Simulation summary

When C<sub>12</sub>H<sub>14</sub>N<sub>6</sub>O in Cc, No. 9 is calculated with r²SCAN+rVV10, the unit cell volume (Z = 4) is 1233 Å³.

We ran r²SCAN+SOC on Sr<sub>2</sub>IrRhN<sub>2</sub> in Pmmm, No. 47 and found that its unit cell volume (6 atoms) is 111.0 Å³ and its volume per atom is 18.49 Å³.

We ran r²SCAN on TaIrCu4 in F-43m and found that its unit cell volume is 301.2 Å³, its number of atoms in the cell is 24 and its volume per atom is 12.55 Å³.

When NaHg in Cmmm, No. 65 is calculated with r²SCAN, the unit cell volume (Z = 4) is 201.0 Å³.